Simulation summary

crystal, space group, case, method, remark, result
monoclinic Ba2SnTe3, C2/c, -, r2SCAN+rVV10, -, conduction-band effective mass 0.32 m_e
non-crystalline Si42.86N57.14, -, Ru_i, HSE06, this method missed its lab check in oxides; a learned potential made the glass, "standard deviation over sites of the vertical charge transition level above the VBM, charge +3 to +2 0.35 eV; standard deviation over sites of the vertical charge transition level above the VBM, charge +2 to +1 0.35 eV; standard deviation over sites of the vertical charge transition level above the VBM, charge +1 to +2 0.32 eV; standard deviation over sites of the vertical charge transition level above the VBM, charge +1 to 0 0.48 eV; standard deviation over sites of the vertical charge transition level above the VBM, charge 0 to +1 0.52 eV"
tetragonal CuSb2Y(112) slab, P4/nmm, -, r2SCAN, -, E_vac − E_F 4.39 eV
orthorhombic Ge2Pd3SiTi3, Imm2, -, r2SCAN, -, calculated min. direct gap 0.954 eV
monoclinic C8H9N3S, P21, -, r2SCAN+rVV10 shifted to the HSE06 gap, -, refractive index extrapolated to infinite wavelength 1.89; electronic contribution to the dielectric constant 3.58; index of refraction n for 589 nm light 1.96; optical birefringence (λ → ∞) 0.453; Δn at 589 nm 0.528; Abbe number (ν_d) 18
interface between amorphous Ta0.8Y0.2O2.3 and Si, -, -, dielectric-dependent PBE0, a learned potential made the glass; this method failed its lab check, calculated electronic band gap of the insulating layer 5.570 eV
tetragonal AlKO4Zn2, I-42m, -, LDA, -, calculated band gap 2.01 eV
NbSe2(0001)/CdZnTe2(112) [zincblende (110)] junction, -, -, r2SCAN+rVV10, -, minimum interfacial distance 3.37 Å; interface dipole Δ 0.39 eV
monoclinic IrNa4O6Sb, C2, -, r2SCAN, -, ΔE_hull 2 meV/atom; cohesive energy per atom 4.21 eV per atom; theoretical density 6.06 g/cc; E_form (SOC) -1.625 eV per atom
monoclinic ordered Cs1.5K0.5CuAs, Pm, -, r2SCAN+rVV10, -, average Bader charge of Cs 0.67 e; average Bader charge of K 0.76 e; average Bader charge of Cu -0.12 e; average Bader charge of As -1.26 e
Rb3Pr3P4S16, P-1, interstitial Pr, HSE06, further charges may be stable; 4f levels left out, (+3/+1) CTL above the VBM 1.49 eV; (+3/+1) CTL below the CBM 1.78 eV
triclinic CaNpO8Se2, P-1, -, HSE06, -, max abs(m) in Np atomic spheres 0.80 μ_B
AlCrNbO6, P42nm, -, r2SCAN+SOC, -, magnetic anisotropy energy density 0.097 MJ/m³; magnetic anisotropy energy (MAE) 0.054 meV per magnetic atom; anisotropy field 0.94 T; hardness parameter κ 1.35; upper limit of the energy product 13 kJ/m³; μ₀M_spin 0.26 T
cubic AuCo5S8, F-43m, -, HSE06, -, calculated band gap in one spin channel 1.66 eV
paralaurionite (lead hydroxide chloride), -, valence-band holes, HSE06+SOC, -, highest power factor normalised by the relaxation time at 300 K 10 ×10¹⁰ W/(m K² s); highest power factor normalised by the relaxation time at 600 K 20 ×10¹⁰ W/(m K² s); highest power factor normalised by the relaxation time at 900 K 28 ×10¹⁰ W/(m K² s)
rhombohedral Al2Cu15Y2, R-3m, -, r2SCAN, -, occupation n_4d per Y atom 2.2; band center ε_4d − E_F of occupied Y states -2.61 eV; occupation n_3d per Cu atom 9.7; band center ε_3d − E_F of occupied Cu states -3.19 eV; occupation n_3p per Al atom 2.7; band center ε_3p − E_F of occupied Al states -3.86 eV
tetragonal Pt4Ru, I4/m, -, r2SCAN, -, ε_2^inter(3 eV) 13; ε_2^inter(5 eV) 4.3
Ca2HfWO6, P21/c, -, r2SCAN+U, -, calcium electric field gradient (V_zz) -2.22 ×10²¹ V/m²; Ca-site field-gradient asymmetry parameter 0.26; magnitude of e²qQ/h at the Ca site 2.19 MHz; maximum calcium nuclear quadrupole resonance (NQR) frequency 0.466 MHz; hafnium electric field gradient (V_zz) -13.0 ×10²¹ V/m²; Hf-site field-gradient asymmetry parameter 0.56
NaAl2S3I, Cm, -1.5% biaxial strain in the (001) plane, HSE06, -, calculated min. direct gap 3.523 eV
orthorhombic As3La4S, Cmmm, -, r2SCAN+rVV10, -, elastic tensor component C44 31.7 GPa; elastic tensor component C55 75.7 GPa; elastic tensor component C66 31.3 GPa
"Mo2N(001)/CdZnTe2(001) [zincblende (100)] junction, fit 3", -, -, r2SCAN+rVV10, -, minimum interfacial distance 2.73 Å; interface dipole Δ -0.743 eV
CaPtIn4, Cmcm, -, r2SCAN, -, volume 23.6 Å³ per atom
tetragonal Al4FeNi5, P4/mmm, -, r2SCAN, -, "absorption cross section per particle volume (C_abs/V) for a small sphere immersed in water, 400 to 700 nm 19 μm²/μm³; absorption cross section per particle volume (C_abs/V) for a small sphere immersed in water, 700 to 1350 nm 7.3 μm²/μm³"
orthorhombic ordered PbSe0.8Te0.2, Immm, -, PET-OMat-S (machine-learned potential), -, arithmetic mean of the Voigt and Reuss shear moduli 20.86 GPa; polycrystalline Young's modulus (Hill) 53.81 GPa; isotropic Poisson ratio (VRH) 0.290; polycrystalline longitudinal sound velocity 2.987 km/s; v_t (polycrystal) 1.625 km/s; Debye temperature (elastic) 171.6 K